1. Ag4In3Sn3 [P3m1]: r²SCAN E_form 0.04 eV/atom